C12H12AgCuN3O7 in P-1 by r²SCAN+rVV10 → mean Ag Bader volume 22.8 Å³, mean Cu Bader volume 9.9 Å³, mean C Bader volume 8.8 Å³, mean O Bader volume 15.0 Å³, mean N Bader volume 15.1 Å³, mean H Bader volume 6.1 Å³
La2Pu2O7 in Fd-3m by HSE06 → calculated energy band gap 3.0 eV
LaYPd2Ga2 in P-3m1 by r²SCAN → mean La Bader volume 23.0 Å³, mean Y Bader volume 15.0 Å³, mean Pd Bader volume 25.0 Å³, mean Ga Bader volume 20.0 Å³
Sb3O4F in P2/c by r²SCAN → Sb 5s orbital occupancy per atom 1.5, VBM-referenced center of mass of the occupied Sb 5s partial DOS -6.18 eV, Sb 5p orbital occupancy per atom 1.5, VBM-referenced center of mass of the occupied Sb 5p partial DOS -3.83 eV, O 2p orbital occupancy per atom 5.0, VBM-referenced center of mass of the occupied O 2p partial DOS -3.42 eV
Zr3Pd12In in P4/mmm by r²SCAN → real part of the dielectric constant at a wavelength of 633 nm 21, imaginary part of the dielectric function at 633 nm 43
Rb2Pd3Se4 in Fddd, vacancy on the Pd sublattice (VPd), site 8a at 0.12 0.12 0.12 by HSE06 → (-/2-) double acceptor level above the valence band 1.17 eV, (-/2-) double acceptor level below the conduction band 0.46 eV
Cs2TlP in Imm2 by HSE06 → calculated smallest direct gap 1.07 eV, bandgap calculated with spin–orbit coupling (SOC) 0.90 eV, calculated lowest direct energy gap with spin–orbit effects 1.09 eV
Amm2 KNbO3(010)/P-4m2 CdZnTe2(100) [zincblende (110)] heterojunction by r²SCAN+rVV10 with HSE06 band edges → hole barrier from the film into the substrate -2.83 eV, electron barrier from the substrate into the film -1.06 eV
PHF2 in P2_12_12_1 by r²SCAN + spin-orbit coupling → magnitude of the valence-band spin splitting 0.00 meV, CB spin splitting 0.00 meV
TlCrGeTe3 in P2_1/m by r²SCAN+rVV10 → closest Ge–Te contact distance 2.67 Å, closest Cr–Te contact distance 2.72 Å, closest Tl–Ge contact distance 3.32 Å
Ag2Cd3P10 in R3m, H interstitial defect (H_i), in the growth that favours it most by r²SCAN with HSE06 band edges → E_form (EF at midgap) 1.54 eV
HfTiAsP in P6_3mc by GGA-PBEsol → enthalpy of formation -1.2 eV per atom
Nb2Pd3Se8 in Pbam by r²SCAN → me* (DOS) 1.2 m0, effective conduction band density of states (300 K) 3.2e+19 cm^-3, energy offset of the second conduction band from the first 0.02 eV, mh* 1.6 m0, valence-band density-of-states effective mass 2.4 m0, effective valence band density of states (300 K) 9.3e+19 cm^-3
KNa2LiH4 in Cmcm by r²SCAN → main component Vzz of the EFG tensor at K 1.22 ×10²¹ V/m², asymmetry parameter of the electric field gradient at K 0.54, magnitude of the K quadrupole coupling constant 1.78 MHz, maximum potassium nuclear quadrupole resonance (NQR) frequency 0.933 MHz, main component Vzz of the EFG tensor at Na 0.048 ×10²¹ V/m², asymmetry parameter of the electric field gradient at Na 0.42
Mg3P2O8 in Cmce, +2% biaxial strain in the (001) plane by GGA-PBEsol → electron effective mass m* 0.43 m0
C24H12F8I2N6O2 in P-1 by r²SCAN+rVV10 → electron effective mass m* 3.80 m0